Calculated properties

[MACE-MPA-0 (machine-learned potential)] ScHf2NbO8 [I-4, No. 82]: lowest optical phonon frequency at Γ (imaginary shown as negative) = 85.15 cm-1
[r²SCAN] Fe2CoRhP2 [Pmc21, No. 26]: Fermi-level density of states = 0.48 per eV per atom
[r²SCAN+rVV10] NaMnBi [P4/nmm, No. 129]: Mn spin moment magnitude (with SOC) = 4.25 μ_B
[r²SCAN+rVV10] Na3Sr3GaP4 [P63mc, No. 186]: electron DOS mass mde = 0.29 m0, electron effective density of states (Nc) at 300 K = 4e+18 per cm³, energy distance from the lowest conduction band to the next = 0.82 eV, hole effective mass = 0.68 m0, valence band DOS mass = 0.78 m0, 300 K effective density of valence-band states NV = 1.7e+19 per cm³
[MACE-MPA-0+D3(BJ) (machine-learned potential)] BiAlSe3 [R3m, No. 160]: lowest optical phonon frequency at Γ (imaginary shown as negative) = 48.98 cm-1
[GGA-PBEsol] Pt3Au2Cu [P-3m1], -0.5% uniaxial strain along [1-100] (remark: without LO-TO splitting): highest phonon wavenumber at q = 0 (without LO–TO splitting) = 245 cm-1
[HSE] Sn2TeS3 [C2/m, No. 12], vacant tin site (Va_Sn), Wyck. 4i, x/a = 0.25, y/b = 0, z/c = 0.5: E(2+/+) - E_VBM = 0.72 eV, E_CBM - E(2+/+) = 0.34 eV
[r²SCAN] Y6AsP3S2 [C2/m, No. 12] (remark: metallic, and in good metals electrons carry most of the heat): bulk modulus divided by modulus of rigidity = 1.44, longitudinal acoustic velocity = 6.11 km/s, transverse speed of sound = 3.67 km/s, mean acoustic wave velocity = 4.06 km/s, TD = 427 K, theoretical minimum κL = 0.93 W/m-K
[r²SCAN] Sc5Ir4Ag [P4/mmm] (remark: metallic, and in good metals electrons carry most of the heat): bulk modulus divided by modulus of rigidity = 2.07, longitudinal acoustic velocity = 4.75 km/s, transverse speed of sound = 2.58 km/s, mean acoustic wave velocity = 2.88 km/s, TD = 331 K, theoretical minimum κL = 0.83 W/m-K
[r²SCAN] Ti3Co5 [Cmmm, No. 65]: elastic constant C11 = 254 GPa, elastic constant C12 = 135 GPa, elastic constant C13 = 124 GPa, elastic constant C22 = 275 GPa, elastic constant C23 = 103 GPa, elastic constant C33 = 296 GPa
[r²SCAN] Y3CoGe7 [Amm2, No. 38]: crystallographic density Dx = 6.51 g/cm^3
[r²SCAN] Ba3Ir4In4 [I-43m, No. 217]: elastic constant C11 = 119 GPa, elastic constant C12 = 64.1 GPa, elastic constant C44 = 39.5 GPa
[DFT-LDA] PdTe2Se3 [Pm, No. 6]: formation energy per atom = -0.20 eV/atom
[GGA-PBEsol] Zr4CuZnGa2 [R-3m]: near-Fermi-level density of states (DOS, window half-width ≈ 0.4 eV) = 0.696 states/eV per atom
[r²SCAN] Pr2Co2Al [C2/c]: mean atomic spin moment of cobalt including its induced spin density = 0.73 μ_B
[r²SCAN] Dy2O2S [P-3m1, No. 164], T = 300 K: lattice contribution to the thermal conductivity = 16 W/m-K, κ_lat without phonon-isotope scattering = 16 W/m-K, lattice thermal conductivity at a crystallite size of 100 nm = 8.8 W/m-K, lattice component of thermal diffusivity = 7.4 mm²/s, ρc_v = 2.14 MJ/(m³ K), specific-heat-weighted anharmonic phonon linewidth in percent of frequency = 1.1
[r²SCAN] AgAu [Pmma, No. 51]: colour parameter L* = 92, color coordinate a* = -3, CIE 1976 b* coordinate = 28, CIE 1976 a,b chroma = 29
[r²SCAN] PbYbCuSe3 [Pnma, No. 62]: density of states at the Fermi level with spin-orbit coupling = 0.80 per eV per atom
[r²SCAN] ZnGaON [Pca21], at 300 K: frequency ω at which the normalized cumulative κL reaches 50% = 67 cm-1, frequency ω at which the normalized cumulative κL reaches 90% = 175 cm-1
[GAM] InGa3AlSb5 [R3m, No. 160], -1% (0001) biaxial strain: volume = 32.2 Å^3/atom
[r²SCAN+rVV10] Ni5GaSe2 [I4/mmm]: theoretical bandgap energy = 0.00 eV
[r²SCAN] Zr3AgC [Cmcm]: shortest Zr–C distance = 2.29 Å, shortest Zr–Ag distance = 2.91 Å
[r²SCAN] Ti2ZnO [Cmcm]: shear modulus = 85.8 GPa, modulus of elasticity in tension = 218 GPa, negative ratio of transverse to axial strain = 0.27, crystallographic density Dx = 5.88 g/cm^3, inverse volume compressibility = 157 GPa, A^U = 0.41
[r²SCAN+rVV10] ZrTeSe [C2/m]: volume = 28.6 Å^3/atom